First-principles data

When Nb4GaAl intermetallic [P4/mcc] is calculated with DFT (r2SCAN), the mean atoms-in-molecules (AIM) charge on Nb is 0.42 e, the mean atoms-in-molecules (AIM) charge on Ga is -1.13 e and the mean atoms-in-molecules (AIM) charge on Al is -0.56 e.

When CuAu3ZnGa intermetallic [P2_1/m] is calculated with DFT (r2SCAN), the CIELAB lightness is 88, the a* (CIELAB colour) is 0.00, the CIE b* is 5 and the chroma C* is 5.